KInBiH [P3m1]
functional: PET-OMat-S (machine-learned potential)
cell volume V (Z = 1): 122.7 Å³

hexagonal MnCoGe [P63/mmc]
functional: r2SCAN meta-GGA
cell volume V: 76.32 Å³
number of atoms in the cell: 6
volume per atom: 12.72 Å³